Task: estimate the r2SCAN + spin-orbit coupling result for electron carriers in Al₂MgTe₄ (I4̄, no. 82).
Answer: maximum S²σ/τ at 300 K for abs(S) ≥ 100 μV/K 12 ×10¹⁰ W/(m K² s)

Q: What does DFT-PBEsol give for CdO₃Zn₂ (P3m1, no. 156) (remark: doubtful)?
A: The lattice thermal conductivity in the c direction at 300 K is 3.926 W m⁻¹ K⁻¹.

Task: estimate the DFT-HSE06 result for YCd2SbO6 (R3) (+2.25% shear strain between [0001] and [11-20]).
Answer: softest optical mode frequency at q = 0 (negative if unstable) 88.22 cm⁻¹

Q: What does DFT-r2SCAN give for B₂CDyRh₂ (I4/mmm, no. 139)?
A: The mean Bader charge on dysprosium atoms is 1.84 e, the mean Bader charge on rhodium atoms is -0.49 e, the mean Bader charge on boron atoms is 0.78 e and the mean Bader charge on carbon atoms is -2.41 e.

Q: What does DFT-r2SCAN give for B2 IrAl (Pm-3m)?
A: The PDOS(EF) of iridium 5d orbitals per eV per atom of Ir is 0.28 and the PDOS(EF) of aluminum 3p orbitals per eV per atom of Al is 0.063.

Q: What does r2SCAN+rVV10 with HSE06 band edges give for the tetragonal BaTiO₃ (100)/PbS (110) interface?
A: The valence band step from PbS to BaTiO₃ is -2.55 eV.

Task: estimate the DFT-r2SCAN result for H₅Mg₂Ni₂ (P4/mmm, no. 123).
Answer: first-step weight loss due to H₂ release 0.20 %

Q: What does PET-MAD-S 1.6 (machine-learned potential) give for GaMgYZn (F4̄3m, no. 216) (remark: without LO-TO splitting)?
A: The highest optical phonon frequency at Γ is 212 cm⁻¹.